Calculated properties

Formula & Symmetry & Case & Method & Remark & Result \\
\hline
TaV2Rh3Ni6 & C2/m & +4.5% biaxial strain in the (100) plane & HSE06 & - & mean density of states in a window of roughly ±0.4 eV centred on E_F 0.524 states/eV per atom; energy difference ΔE with respect to the unstrained lattice 65.57 meV atom⁻¹; mean in-plane stress σ_∥ (positive = tensile) 17.65 GPa \\
hexagonal LaAg₃Zn₂ & P6₃/mmc & - & HSE06 & - & mean density of states in a window of roughly ±0.4 eV centred on E_F 0.406 states/eV per atom \\
orthorhombic Mo₂TiCrN₄ & Imma & - & BEEF-vdW & - & mean density of states in a window of roughly ±0.4 eV centred on E_F 0.576 states/eV per atom; spin polarisation in the vicinity of the Fermi level 13.91 %; highest spin moment of any atom 2.585 Bohr magnetons \\
orthorhombic CrMoPt₂Pd₂ & Pmm2 & - & PBEsol & - & mean density of states in a window of roughly ±0.4 eV centred on E_F 0.830 states/eV per atom \\
tetragonal La₂Ni₄GeP₃ & P4̄m2 & Sb on the Ge site, 1/4 substitution & MS1 & - & mean density of states in a window of roughly ±0.4 eV centred on E_F 0.504 states/eV per atom \\
Mg3Pd & P63cm & neutral Pd-on-Mg antisite (site 4 of 4), 24-atom cell & HSE03 & - & mean density of states in a window of roughly ±0.4 eV centred on E_F 0.378 states/eV per atom \\
Zn3CdAs8 & P-3m1 & - & LDA & doubtful & mean density of states in a window of roughly ±0.4 eV centred on E_F 0.389 states/eV per atom \\
Mg6CrMnO8 & P4/mmm & neutral O interstitial, 32-atom cell & PBEsol & - & mean density of states in a window of roughly ±0.4 eV centred on E_F 0.091 states/eV per atom; spin polarisation in the vicinity of the Fermi level 39.42 %; M_tot per cell 16 Bohr magnetons; highest spin moment of any atom 3.955 Bohr magnetons \\
tetragonal Pt₆AgSn & P4/mmm & - & PBEsol & - & mean density of states in a window of roughly ±0.4 eV centred on E_F 0.846 states/eV per atom \\
Y2FeIn8 & Cmmm & Hg substituting for In (site 2 of 3), 1 in 24 & r2SCAN & - & mean density of states in a window of roughly ±0.4 eV centred on E_F 0.427 states/eV per atom; spin polarisation in the vicinity of the Fermi level -15.25 %; highest spin moment of any atom 2.478 Bohr magnetons \\
orthorhombic HfNb₂VO₈ & Cmmm & - & WC & - & mean density of states in a window of roughly ±0.4 eV centred on E_F 0.418 states/eV per atom; spin polarisation in the vicinity of the Fermi level 69.40 %; highest spin moment of any atom 1.829 Bohr magnetons \\
monoclinic Ca₂ScSe₃ & C2/m & - & LDA & - & mean density of states in a window of roughly ±0.4 eV centred on E_F 0.438 states/eV per atom \\
C40 TaGe₂ & P6₄22 & - & mBEEF & - & mean density of states in a window of roughly ±0.4 eV centred on E_F 0.322 states/eV per atom \\
monoclinic La₄PdPSe₂ & P2/m & - & LAK & - & mean density of states in a window of roughly ±0.4 eV centred on E_F 0.660 states/eV per atom \\
trigonal Ga₂AlN₂As & P3m1 & pressurized to 4 GPa & LDA & - & mean density of states in a window of roughly ±0.4 eV centred on E_F 0.142 states/eV per atom \\
Sr3CaRh8 & Cm & neutral Sr vacancy (next to 3 Ca, 12 Rh and 1 Sr), 36-atom cell & r2SCAN+D3(BJ) & doubtful: the average over energy may be far from the value at the Fermi level itself, and can even change the other way & mean density of states in a window of roughly ±0.4 eV centred on E_F 1.053 states/eV per atom \\
trigonal HfTa₃C₂As₂ & P3m1 & Pb on the As site (next to 3 Hf and 3 Ta), 1/8 substitution & r2SCAN & - & mean density of states in a window of roughly ±0.4 eV centred on E_F 0.254 states/eV per atom \\
hexagonal Mg₂RhSi & P6₃/mmc & neutral Mg vacancy, supercell size: 32 atoms & r2SCAN+D3(BJ)-ATM & doubtful & mean density of states in a window of roughly ±0.4 eV centred on E_F 0.321 states/eV per atom \\
orthorhombic VAu₂ & Cmcm & (010) plane strained biaxially by +3.6% & r2SCAN & - & mean density of states in a window of roughly ±0.4 eV centred on E_F 0.529 states/eV per atom \\
Ni3Pt & I4/mmm & - & PBEsol & - & mean density of states in a window of roughly ±0.4 eV centred on E_F 1.499 states/eV per atom; spin polarisation in the vicinity of the Fermi level -48.78 %; highest spin moment of any atom 0.664 Bohr magnetons; element-resolved orbital moment for the most magnetic element 0.025 Bohr magnetons \\
cubic V₆PtIn & Pm3̄ & neutral Pt antisite on the In site, supercell size: 32 atoms & HSE06 & - & mean density of states in a window of roughly ±0.4 eV centred on E_F 0.747 states/eV per atom \\
AgNi8In3 & R3m & on the lattice of AgCu8In3 & BEEF-vdW & - & mean density of states in a window of roughly ±0.4 eV centred on E_F 1.212 states/eV per atom; spin polarisation in the vicinity of the Fermi level -18.04 %; highest spin moment of any atom 0.225 Bohr magnetons \\
tetragonal Ca₄Fe₄P₄CN₃ & I4mm & - & PBEsol & - & mean density of states in a window of roughly ±0.4 eV centred on E_F 0.437 states/eV per atom; alloy formation enthalpy from the P4/nmm parent compounds CaFePN and CaFePC -10.59 meV atom⁻¹ \\
orthorhombic YNi₄Sn & Cmmm & - & mBEEF & - & mean density of states in a window of roughly ±0.4 eV centred on E_F 0.748 states/eV per atom \\
CrB-type ZrAl & - & Ta on the Zr site, 1/12 substitution & PBEsol & - & mean density of states in a window of roughly ±0.4 eV centred on E_F 0.735 states/eV per atom \\
tetragonal Pd₃Au₁₂In & P4/mmm & Fe on the Pd site (site 1 of 2), 1/6 substitution & PBEsol & - & mean density of states in a window of roughly ±0.4 eV centred on E_F 0.442 states/eV per atom; spin polarisation in the vicinity of the Fermi level -27.44 %; M_tot per cell 3.223 Bohr magnetons; highest spin moment of any atom 3.164 Bohr magnetons \\
Al2PN & P4/mmm & - & HSE06 & - & mean density of states in a window of roughly ±0.4 eV centred on E_F 0.125 states/eV per atom \\
hexagonal Ba₅Al₆ & P6̄m2 & - & TPSS & - & mean density of states in a window of roughly ±0.4 eV centred on E_F 0.656 states/eV per atom \\
monoclinic ordered Ge₂.₅Si₁.₅C₃ & Cm & (001) plane strained biaxially by -2% & GFN1-xTB (tight binding) & - & mean density of states in a window of roughly ±0.4 eV centred on E_F 0.136 states/eV per atom \\
orthorhombic TiRh₂Sn & Fmmm & - & optB86b-vdW & - & mean density of states in a window of roughly ±0.4 eV centred on E_F 0.631 states/eV per atom \\
tetragonal TaW₄Ge₂Si₈ & I4/mmm & - & r2SCAN+D3(BJ)-ATM & - & mean density of states in a window of roughly ±0.4 eV centred on E_F 0.165 states/eV per atom \\
monoclinic Gd₂CuPtAl₈Ge₄ & C2/m & - & HSE06 & - & mean density of states in a window of roughly ±0.4 eV centred on E_F 0.158 states/eV per atom; spin polarisation in the vicinity of the Fermi level 11.66 %; highest spin moment of any atom 7.124 Bohr magnetons \\